Within r2SCAN+D4, orthorhombic Br₃Cl [Pma2] is found to have a total spin moment per formula unit of 0.00 μB. Within HSE06+D3, triclinic F₆GeO₁₈S₈Te₂ [P-1] is found to have a total spin moment per formula unit of 0.00 μB. orthorhombic OsRe₆Ru [Pmm2] was studied in r2SCAN meta-GGA, where its total spin moment per formula unit equals 0.00 μB. hexagonal SSe₃Ti₃ [P6₃/m] was studied in r2SCAN+rVV10, where its total spin moment per formula unit equals 0.00 μB. Within r2SCAN meta-GGA, low quartz (silicon(IV) oxide) is found to have a total spin moment per formula unit of 0.00 μB. hilgardite-1A (Ca₂B₅O₉Cl·H₂O) was studied in r2SCAN meta-GGA, where its total spin moment per formula unit equals 0.00 μB. monoclinic BRbSe₂ [C2/c] was studied in r2SCAN+rVV10, where its total spin moment per formula unit equals 0.00 μB. cubic palladium diarsenide (PdAs₂) [Pa-3] was studied in r2SCAN meta-GGA, where its total spin moment per formula unit equals 0.00 μB. Within DFT (PBEsol), MnAgAl2 [P4/mmm] (remark: other calculations of this phase find no net moment) is found to have a total spin moment per formula unit of 1.88 μB. tetragonal ClFeMoSe₄ [P4/nmm] was studied in rev-vdW-DF2+U (remark: another spin order may be lower), where its total spin moment per formula unit equals 0.62 μB. Within DFT (PBEsol), orthorhombic iron digermanide (FeGe₂) [Fmmm] is found to have a total spin moment per formula unit of 0.00 μB. monoclinic PdSi₆ [Cm] was studied in r2SCAN meta-GGA, where its total spin moment per formula unit equals 0.00 μB. Within r2SCAN+rVV10, Y3CuAs2O2 [P-6m2] is found to have a total spin moment per formula unit of 0.00 μB. tetragonal samarium orthovanadate [I4₁/amd] was studied in DFT (PBE) (remark: 4f moments left out), where its total spin moment per formula unit equals 0.00 μB. Within EV93, tetragonal As₂Ba₂Os [I4/mmm] is found to have a total spin moment per formula unit of 0.27 μB. Within r2SCAN+rVV10, tetragonal Al₂AmTe₄ [P4/nbm] is found to have a total spin moment per formula unit of 7.0 μB.